[r2SCAN+rVV10] orthorhombic Sr3GeO(010) on trigonal SiO2(01-11), lattice match 2: shortest interatomic distance across the interface = 1.60 angstrom
[r2SCAN+rVV10] trigonal SiTe2(10-10) on hexagonal AlN(10-10): shortest interatomic distance across the interface = 1.74 angstrom, interface dipole = 0.393 eV